At the MVS level, trigonal VZrPt2S8 in P3m1 (at 1.5 GPa) shows a net spin moment of 0.09 μB/atom.
At the r2SCAN+rVV10 level, rhombohedral Na8UO6 in R-3 shows a rigidity modulus of 11.3 GPa, an E of 30.1 GPa, a Poisson ratio (ν) of 0.33, a crystal density of 3.38 g/cm3, a bulk modulus of 27.4 GPa and a universal anisotropy index (5G_V/G_R + K_V/K_R − 6) of 18.
At the r2SCAN + spin-orbit coupling level, mobile holes (h⁺) in rhombohedral Sr2Hf7O16 in R-3 shows a maximum power factor divided by relaxation time at room temperature of 6.6 ×10¹⁰ W/(m K² s), a maximum power factor divided by relaxation time at 600 K of 13 ×10¹⁰ W/(m K² s) and a maximum power factor divided by relaxation time at 900 K of 16 ×10¹⁰ W/(m K² s).
When CdTeO3 (amorphous) is measured, the formation enthalpy is -618 kJ/mol. At the optB86b-vdW level, beta-CdTeO3 in Pnma shows a formation energy per atom of -1.22 eV atom⁻¹.
At the DFT-HSE06 level, orthorhombic Hg5STe4 in Imm2 shows a computed VBM–CBM gap of 0.00 eV.
At the MACE-MPA-0 (machine-learned potential) level, rhombohedral BaPtZn2 in R-3m shows a shear modulus (VRH average) of 14.87 GPa, an E_VRH of 40.48 GPa, an elastic constant C11 of 113.3 GPa, an elastic constant C12 of 52.54 GPa, an elastic constant C13 of 18.60 GPa and an elastic constant C33 of 63.81 GPa.
At the r2SCAN+rVV10 with HSE06 band edges level, F(Se) in triclinic Ge4SeS3 in P-1 (remark: further charges may be stable) shows a (+1/-1) level relative to the valence band maximum of 1.08 eV and a (+1/-1) level's depth below the conduction band minimum of 0.55 eV.
Measurements on KBiO3 (phase not stated) find a band gap of 2.04 eV. At the DFT-HSE06 level, rhombohedral KBiO3 in R-3 shows a computed VBM–CBM gap of 2.70 eV.